First-principles data

Within r2SCAN with HSE06 band edges, Rb on Tb's site in Rb2TbYO4 (space group P-3m1) (remark: further charges may be stable) is found to have a N_unpaired (excluding 4f, q = -1) of 1 and a N_unpaired (excluding 4f, q = -2) of 0.00. Within r2SCAN shifted to the HSE06 gap, Mg3Mo2O8(OH)2 (space group P21/c) is found to have an index of refraction at 589 nm along a principal axis tilted 4° from a of 1.86, a refractive index at 589 nm nearly normal to the ab plane of 1.86 and a refractive index along the b axis at 589 nm of 1.89. The (010) surface of TlP5 (space group Pmc21) (ending in Tl over P, from the bulk band edges) was studied in r2SCAN, where its surface electron affinity (EA) equals 3.4 eV. Within diffusion Monte Carlo on cohesion (with LDA's fixed nodes, against r2SCAN), CrVO4-type AlPO₄ is found to have a DMC correction to the cohesive energy of -0.02 eV atom⁻¹. Within r2SCAN with HSE06 band edges, V_La in weberite-type La₃TaO₇ (space group Cmcm, orthorhombic) (Wyckoff site 4a, (x, y, z) = (0, 0, 0), atomic chemical potentials minimizing the defect formation energy) (remark: By its imaginary polar vibration the perfect crystal would distort at 0 K, and these numbers are for the undistorted form) is found to have a defect formation energy ΔH_D,q (q = +3, E_F = E_V) of 2.27 eV, a defect formation energy ΔH_D,q (q = +2, E_F = E_V) of 2.94 eV, a defect formation energy ΔH_D,q (q = 0, E_F = E_V) of 4.76 eV and a defect formation energy ΔH_D,q (q = -3, E_F = E_V) of 8.08 eV. Within PBEsol+DMFT, tetragonal RhNi₃Cu₄ (space group I4/mmm, tetragonal) (external pressure of 15 GPa) is found to have a largest screened d-shell local moment in the paramagnetic phase of 0.309 μB, a largest instantaneous d-shell magnetic moment of 1.125 μB and a quasiparticle mass enhancement factor m*/m_b of 1.720. Within r2SCAN, ZnSc₂Se₄ spinel is found to have a modulus of rigidity of 29.8 GPa, a Young modulus of 78.2 GPa, a Poisson ratio (ν) of 0.31, a density of 4.70 g cm⁻³, a modulus of hydrostatic compression of 68.5 GPa and an A^U of 0.32. CsCdSb (space group P4/nmm) was studied in r2SCAN, where its magnetic moment equals 0.0 μB/atom. Within r2SCAN, tetragonal Ta₄Mo₅ (space group I4/mmm, tetragonal) is found to have an intensity reflection coefficient at 450 nm of 58 %, an intensity reflection coefficient at 550 nm of 56 %, an intensity reflection coefficient at 633 nm of 60 % and an intensity reflection coefficient at 650 nm of 61 %. hexagonal PtMo₂Se₄Te₂ (space group P-6m2, hexagonal) was studied in r2SCAN+D3(BJ), where its density equals 7.825 g cm⁻³, its avg. NN distance r_NN equals 2.603 Å, its lattice parameter a equals 3.370 Å, its cell length c equals 20.68 Å and its average nearest-neighbor distance at the 6-coordinate Pt site equals 2.725 Å. Within r2SCAN+U, the (10-1) surface of Be2NiAl2GeO8 (space group P21/c) is found to have a surface ionization potential of 6.5 eV. Within r2SCAN, γ′-TaCo₃ is found to have a density of 12.56 g cm⁻³, an atomization energy per atom of 5.57 eV atom⁻¹ and a DOS(E_F) of 0.67 per eV per atom. Experimentally, it has a density of 12.25 g/cm³ (α, Cu3Au type, X-ray density, metastable phase, X-ray diffraction).